r2SCAN meta-GGA gives rhombohedral CGe6Si6Zr (R3m) a crystal density of 4.157 g/cm^3, a ⟨d_NN⟩ of 2.301 Å, a unit-cell parameter a of 3.813 Å, a cell length c of 67.35 Å and a Zr-site bond distance averaged over the first neighbor shell of 2.059 Å.